DFT results

InMgNiRh in Pmmm | r²SCAN | volume 15.0 Å³ per atom
Li3Pt2 in R-3m | rev-vdW-DF2 | volume 13.2 Å³ per atom